perovskite LaTmO₃, Mg substituting for Tm by DFT-HSE06 (remark: 4f levels left out) -> transition level (-1/+1) above E_v 0.90 eV, transition level (-1/+1) below E_c 5.55 eV
LiTlTeSe₃ (Cmcm) by r2SCAN+rVV10 -> average interband dielectric loss factor ε″ over the 800–2500 nm band 10
CsSbCl₆ (R3̄), +2.4% equibiaxial strain in (0001), other strain components zero by DFT (LDA) -> calculated energy gap 1.49 eV
CaLa₆Mg₅ (Cmmm) by DFT-r2SCAN -> interband part of Im ε(ω) at a photon energy of 3 eV 8.4, interband part of Im ε(ω) at a photon energy of 5 eV 4.6
V on amorphous SiO2 by r2SCAN with HSE06 band edges (remark: a learned potential made the glass; doubtful) -> Schottky barrier Φ_p 5.305 eV
Sr(NH2)2 (P21/c) by DFT-r2SCAN -> K/μ 2.88, v_l 3.96 km s⁻¹, transverse elastic wave velocity v_t 1.93 km s⁻¹, mean sound speed 2.17 km s⁻¹, Debye temp. 285 K, minimum lattice thermal conductivity κ_min 0.85 W/(m·K)
CaZn₃ (R3̄m) by DFT-r2SCAN -> optical dielectric constant (real part, 633 nm) -18, imaginary relative permittivity (2nk) at 633 nm 13
ordered Zn₀.₆Hg₀.₄S₀.₈Se₀.₂ (I4̄m2) by DFT-r2SCAN -> volume per atom 22.6 Å3/atom
Ca₂NiZn₃Ga₄ (P4̄m2) by DFT-r2SCAN (remark: metallic, and in good metals electrons carry most of the heat) -> K/μ 2.33, v_l 4.45 km s⁻¹, transverse elastic wave velocity v_t 2.33 km s⁻¹, mean sound speed 2.60 km s⁻¹, Debye temp. 295 K, minimum lattice thermal conductivity κ_min 0.73 W/(m·K)
CuAu₃Al (C2/m) by DFT-r2SCAN -> ρλ product along the least favorable axis 11.7 ×10⁻¹⁶ Ω m²
CrRu₄Ga₃ (I4/mmm) by DFT-r2SCAN -> magnetic moment at the Cr site 2.49 μB, magnetic moment at the Ru site -0.31 μB
Hf₂MoMn₃ (R3̄m) by DFT-r2SCAN -> magnetic moment at the Hf site -0.48 μB, magnetic moment at the Mo site -0.64 μB, magnetic moment at the Mn site 2.17 μB